According to r²SCAN, monoclinic AsBiSb₂Sn₂Zn₂ (C2, #5) has a lowest optical phonon at the zone centre (negative if imaginary) of 44.90 cm⁻¹.
According to PBEsol, orthorhombic Mo₂NTa (Cmmm, #65) has a lowest optical phonon at the zone centre (negative if imaginary) of 102.5 cm⁻¹.
According to HSE06, orthorhombic zirconium disilicide (Cmcm, #63) has a lowest optical phonon at the zone centre (negative if imaginary) of 157.7 cm⁻¹.
According to PBEsol, tetragonal Na₂Rb₂SSe (P4mm, #99) (remark: doubtful: two programs disagree under PBEsol) has a lowest optical phonon at the zone centre (negative if imaginary) of -79.31 cm⁻¹.
According to r²SCAN, CsScS2 (P63/mmc) (at 6 GPa) has a lowest optical phonon at the zone centre (negative if imaginary) of 58.54 cm⁻¹, a mean electronic relative permittivity of 5.653, a long-wavelength refractive index (mean over directions) of 2.377 and a birefringence (extraordinary less ordinary index) of -0.176.
According to HSE06, trigonal LaSr (P-3m1, #164) has a lowest optical phonon at the zone centre (negative if imaginary) of 28.00 cm⁻¹.
According to PET-OMAD-S+D3(BJ) (machine-learned potential), rhombohedral NaScTe₂ (R3m, #160) has a lowest optical phonon at the zone centre (negative if imaginary) of 69.99 cm⁻¹.
At the PET-OMAD-S (machine-learned potential) level, monoclinic Cu₂GaInSe₂Te₂ (C2, #5) shows a lowest optical phonon at the zone centre (negative if imaginary) of 50.77 cm⁻¹.